[HSE06] V4Si3Ge (R3): unit cell volume (hexagonal axes) = 315.7 Å³, number of atoms in the cell = 24
[PET-OMat-S (machine-learned potential)] Au3CuEu2Si4 (C222): unit cell volume (20 atoms) = 377.2 Å³
[HSE06] Al7Lu9O24 (R-3c): unit cell volume (hexagonal axes) = 2794 Å³, number of formula units Z = 6
[r2SCAN] PtCaN (P42/mmc): unit cell volume = 101.2 Å³, number of formula units Z = 2
[SevenNet-0 (machine-learned potential)] Cu6LaAs2 (P4/mmm): unit cell volume (Z = 1) = 142.4 Å³
[r2SCAN] Ni2In-type GaNiMn: unit cell volume (Z = 2) = 77.70 Å³
[PBEsol] anti-K2NiF4-type Sr4Sb2O: unit cell volume = 417.4 Å³, number of atoms in the cell = 14
[HSE06] ReMoV2 (F-43m): unit cell volume (Z = 4) = 223.0 Å³